Calculated properties

When orthorhombic scandium gallium oxide (ScGaO$_3$) (Pnma) (uniaxially strained by -0.75% along [001]) is calculated with r2SCANh, the calculated bandgap is 5.7 eV. We ran DFT (r2SCAN) on the (110) face of orthorhombic Cd$_3$Se$_2$Te (Cmc2$_1$) (4.3 Å slab) and found that its calculated bandgap is 2.6 eV. We ran hybrid DFT (HSE06) on tetragonal lutetium oxychloride (P4/nmm) and found that its calculated bandgap is 6.3 eV. We ran revTPSS on zinc-blende GaP (F-43m) (+1.6% biaxial strain in the (001) plane, other dimensions held) and found that its calculated bandgap is 1.5 eV. When unstrained GaP (zincblende, F-43m) is measured, the band gap is 2.2 eV (300 K). We ran hybrid DFT (HSE06) on Rb2NaRhF6 (Fm-3m) (on the lattice of K2NaRhF6) and found that its calculated bandgap is 4.5 eV. When monoclinic silver bromide (AgBr$_2$) (C2/m) is calculated with vdW-DF3-opt2, the calculated bandgap is 0.0 eV. We ran PBE0@PBE on SiGe (P-3m1) (+1.2% uniaxial strain along [0001]) and found that its calculated bandgap is 1.3 eV. As measured, Si0.5Ge0.5 (alloy, amorphous) has an optical gap of 1.45 eV (film, hydrogenated a-Si,Ge:H, about 50 at.% Ge, glow discharge, Tauc plot). We ran hybrid DFT (HSE06) on Nowotny–Juza CdLiP and found that its calculated bandgap is 1.5 eV. As measured, it has a band gap of 1.3 eV (half-Heusler).